DFT results

Task: estimate the r2SCAN+rVV10 result for C10H8CdClN3S (P-1).
Answer: electron density of states mass 3.8 m_e, effective density of conduction states at 300 K 1.9e+20 per cm³, distance to the next conduction band 0.60 eV, hole mass 8.4 m_e, hole density of states mass 9.6 m_e and effective density of valence states at 300 K 7.4e+20 per cm³

Task: estimate the DFT-r2SCAN result for RbAcTa2O7 (P4/mmm).
Answer: electron density of states mass 1.5 m_e, effective density of conduction states at 300 K 4.5e+19 per cm³, distance to the next conduction band 0.03 eV, hole mass 2.4 m_e, hole density of states mass 5.3 m_e and effective density of valence states at 300 K 3.1e+20 per cm³

Task: estimate the DFT-r2SCAN result for cubic TiP2O7 (Pa-3).
Answer: electron density of states mass 3.3 m_e, effective density of conduction states at 300 K 1.5e+20 per cm³, distance to the next conduction band 0.00 eV, hole mass 9.6 m_e, hole density of states mass 21 m_e and effective density of valence states at 300 K 2.5e+21 per cm³

Q: What does r2SCAN+U give for CrTiF6 (P-1)?
A: The electron density of states mass is 5.8 m_e, the effective density of conduction states at 300 K is 3.5e+20 per cm³, the distance to the next conduction band of its spin is 0.20 eV, the hole mass is 9.1 m_e, the hole density of states mass is 9.4 m_e and the effective density of valence states at 300 K is 7.3e+20 per cm³.

Task: estimate the r2SCAN+rVV10 result for PbCm2Br2 (P-3m1).
Answer: electron density of states mass 0.75 m_e, effective density of conduction states at 300 K 1.6e+19 per cm³, distance to the next conduction band of its spin 0.00 eV, hole mass 1.1 m_e, hole density of states mass 1.9 m_e and effective density of valence states at 300 K 6.4e+19 per cm³

Task: estimate the DFT-r2SCAN result for Sr3UN4 (P2/c).
Answer: electron density of states mass 6.8 m_e, effective density of conduction states at 300 K 4.5e+20 per cm³, distance to the next conduction band 0.11 eV, hole mass 1.9 m_e, hole density of states mass 4.4 m_e and effective density of valence states at 300 K 2.3e+20 per cm³

Q: What does r2SCAN+rVV10 give for NiV2Se4 (P-3m1)?
A: The electron density of states mass is 3.5 m_e, the effective density of conduction states at 300 K is 1.6e+20 per cm³, the distance to the next conduction band of its spin is 0.03 eV, the hole mass is 0.53 m_e, the hole density of states mass is 1.1 m_e and the effective density of valence states at 300 K is 3.1e+19 per cm³.

Task: estimate the r2SCAN+U result for Ca2CrF8 (P-1).
Answer: electron density of states mass 14 m_e, effective density of conduction states at 300 K 1.3e+21 per cm³, distance to the next conduction band of its spin 2.31 eV, distance to the conduction bottom of the other spin 1.49 eV, hole mass 29 m_e and hole density of states mass 16 m_e